Computed values

At the r2SCAN meta-GGA level, Nb3B3C [Cmcm] shows a conventional cell volume (Z = 4) of 293.4 Å³ and a volume per atom of 10.48 Å³.
At the r2SCAN meta-GGA level, monoclinic Ni$_{3}$CoGe$_{2}$Si$_{2}$ [#6] shows a conventional cell volume (Z = 1) of 99.69 Å³ and a volume per atom of 12.46 Å³.
According to DFT (PBEsol), trigonal Zn$_{2}$CdMgS$_{4}$ [#156] has a conventional cell volume of 341.6 Å³ and a number of formula units Z of 2.
According to r2SCAN+D4, orthorhombic PClF$_{4}$ [#63] has a conventional cell volume (Z = 4) of 395.8 Å³.
According to BEEF-vdW, trigonal TiSnSSe$_{3}$ [#156] has a conventional cell volume of 156.2 Å³, a number of formula units Z of 1 and a volume per atom of 26.04 Å³.
At the PET-OMat-S (machine-learned potential) level, rhombohedral VHf$_{3}$O$_{8}$ [#166] shows a conventional cell volume (hexagonal axes) of 378.2 Å³ and a number of atoms in the cell of 36.
According to MACE-MPA-0 (machine-learned potential), cubic GaPdZrLi [#215] has a conventional cell volume of 254.1 Å³, a number of formula units Z of 4 and a volume per atom of 15.88 Å³.
According to r2SCAN+U, orthorhombic MnF$_{2}$ [#61] has a conventional cell volume of 282.5 Å³ and a number of formula units Z of 8.
According to r2SCAN meta-GGA, Pb7Sn3 [C2/m] has a conventional cell volume (Z = 2) of 602.1 Å³ and a volume per atom of 30.10 Å³.
At the r2SCAN+rVV10 level, triclinic ReHg$_{3}$O$_{6}$ [#2] shows a conventional cell volume of 347.4 Å³ and a number of atoms in the cell of 20.
At the AFQMC level, cubic ZrCaO$_{3}$ shows a conventional cell volume (5 atoms) of 69.02 Å³ and a volume per atom of 13.80 Å³.
According to r2SCAN meta-GGA, tetragonal Be$_{3}$ZnTe$_{4}$ [#121] has a conventional cell volume of 384.5 Å³, a number of atoms in the cell of 16 and a volume per atom of 24.03 Å³.
According to mBEEF, rhombohedral AlCdAsTe [#160] has a conventional cell volume (hexagonal axes) of 338.5 Å³ and a number of formula units Z of 3.
At the rigid-ion Morse (force field) level, cubic SnBaO$_{3}$ shows a conventional cell volume of 70.20 Å³ and a number of atoms in the cell of 5.
According to HSE06+D3(BJ), CoRhO4 [P2/m] has a conventional cell volume of 63.79 Å³ and a number of atoms in the cell of 6.
According to r2SCAN+rVV10, rhombohedral SrPH [#160] has a conventional cell volume (hexagonal axes) of 185.4 Å³ and a number of formula units Z of 3.
At the BEEF-vdW level, tetragonal Al$_{3}$Ni$_{8}$C [#89] shows a conventional cell volume of 139.4 Å³ and a number of formula units Z of 1.
According to DFT (PBEsol), LaIrSbO6 [P-31c] has a conventional cell volume (18 atoms) of 249.4 Å³.
According to AM05, Mg3Zn4S2Se5 [R3m] has a conventional cell volume (hexagonal axes, 42 atoms) of 994.7 Å³ and a volume per atom of 23.68 Å³.
According to DFT (PBEsol), tetragonal InCd$_{2}$Pt [#123] has a conventional cell volume (4 atoms) of 74.28 Å³ and a volume per atom of 18.57 Å³.
According to DFT (PBEsol), monoclinic AlGa$_{2}$NAs$_{2}$ [#8] has a conventional cell volume (12 atoms) of 225.4 Å³.
At the DFT (PBE) level, tetragonal CrAgLiO$_{4}$ [#82] shows a conventional cell volume of 212.9 Å³ and a number of formula units Z of 2.
According to r2SCAN+U, orthorhombic AlMnCoO$_{4}$ [#74] has a conventional cell volume (28 atoms) of 283.9 Å³ and a volume per atom of 10.14 Å³.
According to r2SCAN meta-GGA, cubic Be$_{15}$Os$_{8}$Hf$_{6}$ [#225] has a conventional cell volume (116 atoms) of 1473 Å³.
At the DFT (PBEsol) level, rhombohedral ordered SnSe$_{0.5}$S$_{1.5}$ [#166] shows a conventional cell volume (hexagonal axes) of 861.9 Å³ and a number of atoms in the cell of 36.
According to DFT (PBEsol), orthorhombic NiPtGe$_{2}$ [#31] has a conventional cell volume of 118.1 Å³, a number of formula units Z of 2 and a volume per atom of 14.77 Å³.
At the vdW-DF3-opt2 level, trigonal TaMoTiC$_{3}$ [#156] shows a conventional cell volume of 62.81 Å³ and a number of atoms in the cell of 6.
According to MACE-MPA-0 (machine-learned potential), rhombohedral TiMgO$_{3}$ [#167] has a conventional cell volume (hexagonal axes, Z = 6) of 316.3 Å³ and a volume per atom of 10.54 Å³.
According to r2SCAN meta-GGA, orthorhombic GaAu$_{2}$Nb [#65] has a conventional cell volume of 136.8 Å³ and a number of atoms in the cell of 8.
According to r2SCAN meta-GGA, orthorhombic AlCa$_{3}$ [#62] has a conventional cell volume (16 atoms) of 559.5 Å³ and a volume per atom of 34.97 Å³.
According to SevenNet-0+D3(BJ) (machine-learned potential), tetragonal ZnLaSbO [#129] has a conventional cell volume of 166.6 Å³ and a number of formula units Z of 2.
At the DFT (PBEsol) level, rhombohedral Ir$_{3}$Hf$_{2}$Y$_{2}$ [#166] shows a conventional cell volume (hexagonal axes, 21 atoms) of 427.4 Å³.